DFT results

At the PET-OMat-S (machine-learned potential) level, LiTmNiSn [F-43m] shows a unit-cell volume (Z = 4) of 273.2 Å³ and a volume per atom of 17.08 Å³.
According to r2SCAN+rVV10, Pt2TaTe6 [C2/m] has a unit cell volume of 497.5 Å³, a number of atoms in the cell of 18 and a volume per atom of 27.64 Å³.
At the r2SCAN+D3(BJ) level, Ba4Te3O [Pm-3m] shows a unit cell volume (Z = 1) of 314.5 Å³ and a volume per atom of 39.31 Å³.
According to r2SCAN+rVV10, ZnGaON [Pmn21] has a conventional cell volume (8 atoms) of 91.92 Å³ and a volume per atom of 11.49 Å³.